Simulation summary

| Compound | Space group | Case | Method | Remark | Result |
|---|---|---|---|---|---|
| ZrPd6In | P4/mmm | Hf substituting for Zr, 1 in 4 | GGA-PBEsol | doubtful: the average over energy may be far from the value at the Fermi level itself, and can even change the other way | density of states within about 0.4 eV of the Fermi energy 0.464 states/eV per atom |
| Zr2Co3Al | P63/mmc | Pt substituting for Co, 5.56% Pt | TM | doubtful: the average over energy may be far from the value at the Fermi level itself, and can even change the other way | density of states within about 0.4 eV of the Fermi energy 0.924 states/eV per atom |
| Heusler GaNi2Fe | - | moments aligned ↑↑↓↓ | LDA (VWN) | - | density of states within about 0.4 eV of the Fermi energy 1.142 states/eV per atom; largest single-site spin moment (m_max) 2.627 Bohr magnetons; energy difference E − E(ferromagnetic start) 80.55 meV per Fe atom |
| CsCl-type FeSi | - | substitutional Sn impurity at the Fe site, doped with 25% tin | HSE | - | density of states within about 0.4 eV of the Fermi energy 0.234 states/eV per atom |
| SnPt6Mg | P4/mmm | neutral Mg monovacancy, 32-atom supercell | r²SCAN | - | density of states within about 0.4 eV of the Fermi energy 0.652 states/eV per atom |
| BaAuSn | Imm2 | - | TM | - | density of states within about 0.4 eV of the Fermi energy 0.410 states/eV per atom |
| Sc2Ti2BiSb | I4mm | Pb substituting for Sb, 1 in 5 | SG4 | - | density of states within about 0.4 eV of the Fermi energy 1.129 states/eV per atom |
| Ru3LaSr2O9 | P-3m1 | - | r²SCAN | - | density of states within about 0.4 eV of the Fermi energy 0.363 states/eV per atom; electron spin polarization in an energy window around E_F -72.19 %; ω_max(Γ) of the simulation cell 679.0 cm-1; largest single-site spin moment (m_max) 1.095 Bohr magnetons |
| Rh9Ta2Zr | P-3m1 | under uniaxial strain of -1% in the [11-20] direction | r2SCAN+SOC | - | density of states within about 0.4 eV of the Fermi energy 0.630 states/eV per atom |
| In4Rb | I4/mmm | neutral In monovacancy (4-fold site), 25-atom supercell | HSE | - | density of states within about 0.4 eV of the Fermi energy 0.333 states/eV per atom |
| MoRuIrO6 | P3m1 | - | GGA-PBEsol | - | density of states within about 0.4 eV of the Fermi energy 0.340 states/eV per atom; electron spin polarization in an energy window around E_F -13.95 %; largest single-site spin moment (m_max) 1.609 Bohr magnetons |
| MgSn2HgSe4 | P2/m | - | r²SCAN | - | density of states within about 0.4 eV of the Fermi energy 0.205 states/eV per atom |
| γ-Nb5Si3 | - | substitutional Fe impurity at the Si site, 1 of 12 replaced | r2SCAN+rVV10 | - | density of states within about 0.4 eV of the Fermi energy 0.663 states/eV per atom |
| In4GaAlN3As3 | Cm | - | rMS-RPBEl | - | density of states within about 0.4 eV of the Fermi energy 0.158 states/eV per atom |
| 1T-NbSe2 | - | - | optB86b-vdW | - | density of states within about 0.4 eV of the Fermi energy 0.550 states/eV per atom |
| Cu14MoV | Imm2 | - | GGA-PBEsol | - | density of states within about 0.4 eV of the Fermi energy 0.616 states/eV per atom; electron spin polarization in an energy window around E_F 9.63 %; largest single-site spin moment (m_max) 1.411 Bohr magnetons |